Compound; Symmetry; Functional; Remark; Result
RuSi₂; Cmce, no. 64; r2SCAN + SOC; The undoped crystal's own electrons and holes change the coefficient by 10 μV/K or more up to 10¹⁸ per cm³ at 900 K, and the second set's often at heavier doping and lower temperature too. Those values hang on the gap, and on giving electrons and holes the same relaxation time. HSE06 gives these bands a gap of 1.13 eV; "undoped Seebeck coefficient with scattering by density of states (600 K) 629 μV/K; undoped Seebeck coefficient with scattering by density of states (900 K) 397 μV/K"
BeAlB; F-43m; HSE06 + SOC; -; "undoped Seebeck coefficient with scattering by density of states (300 K) -246 μV/K; undoped Seebeck coefficient with scattering by density of states (600 K) -140 μV/K; undoped Seebeck coefficient with scattering by density of states (900 K) -100 μV/K"
Lu₂Ta₂O₇; Fd3̄m, no. 227; r2SCAN + SOC; The undoped crystal's own electrons and holes change the coefficient by 10 μV/K or more up to 10²⁰ per cm³ at 300 K, up to 10²¹ at 600 K and up to 10²¹ at 900 K, and the second set's often at heavier doping and lower temperature too. Those values hang on the overlap, and on giving electrons and holes the same relaxation time. r2SCAN can close a real gap. HSE06 gives these bands no gap; "undoped Seebeck coefficient with scattering by density of states (300 K) 46 μV/K; undoped Seebeck coefficient with scattering by density of states (600 K) 67 μV/K; undoped Seebeck coefficient with scattering by density of states (900 K) 72 μV/K"
NbO₂ (niobium(IV) oxide); I4₁/a, no. 88; HSE06 + SOC; -; undoped Seebeck coefficient with scattering by density of states (900 K) -715 μV/K
Cd₂SnGeP₄; I4̄, no. 82; r2SCAN + SOC; The undoped crystal's own electrons and holes change the coefficient by 10 μV/K or more up to 10¹⁸ per cm³ at 900 K, and the second set's often at heavier doping and lower temperature too. Those values hang on the gap, and on giving electrons and holes the same relaxation time. r2SCAN usually makes a gap too narrow. HSE06 gives these bands a gap of 1.44 eV; "undoped Seebeck coefficient with scattering by density of states (600 K) -838 μV/K; undoped Seebeck coefficient with scattering by density of states (900 K) -548 μV/K"
TiFe; Pm3̄m, no. 221; HSE06 + SOC; -; "undoped Seebeck coefficient with scattering by density of states (300 K) 2 μV/K; undoped Seebeck coefficient with scattering by density of states (600 K) 5 μV/K; undoped Seebeck coefficient with scattering by density of states (900 K) 11 μV/K"
Ag₃CuIn₄Te₈; P4̄, no. 81; HSE06 + SOC; -; "undoped Seebeck coefficient with scattering by density of states (600 K) -638 μV/K; undoped Seebeck coefficient with scattering by density of states (900 K) -422 μV/K"
Li₃YBi₂; P3̄m1, no. 164; HSE06 + SOC; -; "undoped Seebeck coefficient with scattering by density of states (300 K) 43 μV/K; undoped Seebeck coefficient with scattering by density of states (600 K) 70 μV/K; undoped Seebeck coefficient with scattering by density of states (900 K) 68 μV/K"
AgMg₂InSe₄; Cm, no. 8; r2SCAN + SOC; The undoped crystal's own electrons and holes change the coefficient by 10 μV/K or more up to 10¹⁸ per cm³ at 600 K and up to 10¹⁹ at 900 K, and the second set's often at heavier doping and lower temperature too. Those values, of which some even have their sign reversed, hang on the gap, and on giving electrons and holes the same relaxation time. r2SCAN usually makes a gap too narrow. HSE06 gives these bands a gap of 1.15 eV; "undoped Seebeck coefficient with scattering by density of states (600 K) -489 μV/K; undoped Seebeck coefficient with scattering by density of states (900 K) -323 μV/K"
Cs2UO2Br4; P21/c; r2SCAN + SOC; The holes are so heavy that they may hop rather than move in bands, which the calculation assumes; undoped Seebeck coefficient with scattering by density of states (900 K) 1117 μV/K
BeZnSn₂As₄; I4̄, no. 82; HSE06 + SOC; -; "undoped Seebeck coefficient with scattering by density of states (600 K) -726 μV/K; undoped Seebeck coefficient with scattering by density of states (900 K) -414 μV/K"
SrCaMg2Sn2; P3m1; HSE06 + SOC; -; "undoped Seebeck coefficient with scattering by density of states (300 K) -15 μV/K; undoped Seebeck coefficient with scattering by density of states (600 K) -20 μV/K; undoped Seebeck coefficient with scattering by density of states (900 K) -23 μV/K"
SrSnSeS; Pmm2, no. 25; r2SCAN + SOC; The undoped crystal's own electrons and holes change the coefficient by 10 μV/K or more up to 10¹⁸ per cm³ at 600 K and up to 10¹⁹ at 900 K, and the second set's often at heavier doping and lower temperature too. Those values hang on the gap, and on giving electrons and holes the same relaxation time. r2SCAN usually makes a gap too narrow. HSE06 gives these bands a gap of 0.47 eV; "undoped Seebeck coefficient with scattering by density of states (300 K) 210 μV/K; undoped Seebeck coefficient with scattering by density of states (600 K) 66 μV/K; undoped Seebeck coefficient with scattering by density of states (900 K) 28 μV/K"
BaAgScS₃; P2₁/m, no. 11; HSE06 + SOC; -; undoped Seebeck coefficient with scattering by density of states (900 K) -662 μV/K
BaIn₂P₂; P2₁/m, no. 11; HSE06 + SOC; -; "undoped Seebeck coefficient with scattering by density of states (600 K) -587 μV/K; undoped Seebeck coefficient with scattering by density of states (900 K) -398 μV/K"
RhB (rhodium monoboride); P6₃/mmc, no. 194; HSE06 + SOC; -; "undoped Seebeck coefficient with scattering by density of states (300 K) -1 μV/K; undoped Seebeck coefficient with scattering by density of states (600 K) -1 μV/K; undoped Seebeck coefficient with scattering by density of states (900 K) -1 μV/K"
SrP2; P21/c; r2SCAN + SOC; The undoped crystal's own electrons and holes change the coefficient by 10 μV/K or more up to 10¹⁸ per cm³ at 900 K, and the second set's often at heavier doping and lower temperature too. Those values hang on the gap, and on giving electrons and holes the same relaxation time. r2SCAN usually makes a gap too narrow. HSE06 gives these bands a gap of 1.44 eV; "undoped Seebeck coefficient with scattering by density of states (600 K) -578 μV/K; undoped Seebeck coefficient with scattering by density of states (900 K) -353 μV/K"
CaIn₂; P6₃/mmc, no. 194; HSE06 + SOC; -; "undoped Seebeck coefficient with scattering by density of states (300 K) 2 μV/K; undoped Seebeck coefficient with scattering by density of states (600 K) 0 μV/K; undoped Seebeck coefficient with scattering by density of states (900 K) -2 μV/K"
TiS; P-6m2; r2SCAN + SOC; The undoped crystal's own electrons and holes change the coefficient by 10 μV/K or more up to 10²⁰ per cm³ at 300 K, up to 10²¹ at 600 K and up to 10²¹ at 900 K, and the second set's often at heavier doping and lower temperature too. Those values hang on the overlap, and on giving electrons and holes the same relaxation time. r2SCAN can close a real gap. HSE06 gives these bands no gap; "undoped Seebeck coefficient with scattering by density of states (300 K) 22 μV/K; undoped Seebeck coefficient with scattering by density of states (600 K) 33 μV/K; undoped Seebeck coefficient with scattering by density of states (900 K) 30 μV/K"
PbTi2O6; C2/m; r2SCAN + SOC; The undoped crystal's own electrons and holes change the coefficient by 10 μV/K or more up to 10¹⁸ per cm³ at 900 K, and the second set's often at heavier doping and lower temperature too. Those values hang on the gap, and on giving electrons and holes the same relaxation time. r2SCAN usually makes a gap too narrow. HSE06 gives these bands a gap of 2.24 eV; undoped Seebeck coefficient with scattering by density of states (900 K) -779 μV/K
Ge5Te4Se; C2/m; r2SCAN + SOC; The undoped crystal's own electrons and holes change the coefficient by 10 μV/K or more up to 10¹⁸ per cm³ at 300 K, up to 10¹⁹ at 600 K and up to 10²⁰ at 900 K, and the second set's often at heavier doping and lower temperature too. Those values hang on the gap, and on giving electrons and holes the same relaxation time. r2SCAN usually makes a gap too narrow. HSE06 gives these bands a gap of 0.28 eV; "undoped Seebeck coefficient with scattering by density of states (600 K) 69 μV/K; undoped Seebeck coefficient with scattering by density of states (900 K) 53 μV/K"
half-Heusler TiIrSb; -; r2SCAN + SOC; The undoped crystal's own electrons and holes change the coefficient by 10 μV/K or more up to 10¹⁹ per cm³ at 900 K, and the second set's often at heavier doping and lower temperature too. Those values hang on the gap, and on giving electrons and holes the same relaxation time. HSE06 gives these bands a gap of 1.59 eV; "undoped Seebeck coefficient with scattering by density of states (600 K) -212 μV/K; undoped Seebeck coefficient with scattering by density of states (900 K) -80 μV/K"
ZnTe (zinc telluride); P6₄22, no. 181; r2SCAN + SOC; The undoped crystal's own electrons and holes change the coefficient by 10 μV/K or more up to 10¹⁸ per cm³ at 900 K, and the second set's often at heavier doping and lower temperature too. Those values hang on the gap, and on giving electrons and holes the same relaxation time. r2SCAN usually makes a gap too narrow. HSE06 gives these bands a gap of 1.28 eV; "undoped Seebeck coefficient with scattering by density of states (600 K) -456 μV/K; undoped Seebeck coefficient with scattering by density of states (900 K) -291 μV/K"
C₁₂H₂AgBr₂N₄; P1̄, no. 2; HSE06 + SOC; -; "undoped Seebeck coefficient with scattering by density of states (300 K) -112 μV/K; undoped Seebeck coefficient with scattering by density of states (600 K) 12 μV/K; undoped Seebeck coefficient with scattering by density of states (900 K) 47 μV/K"